Simulation summary

We ran r2SCAN on TlPt₂S₃ (P-3m1, No. 164) and found that its rms vibrational amplitude of thallium in the c direction at 298 K is 0.134 Å, its u_rms of Tl perpendicular to c at 298 K is 0.157 Å, its rms vibrational amplitude of platinum in the c direction at 298 K is 0.132 Å, its u_rms of Pt perpendicular to c at 298 K is 0.078 Å, its rms vibrational amplitude of sulfur in the c direction at 298 K is 0.131 Å and its u_rms of S perpendicular to c at 298 K is 0.092 Å.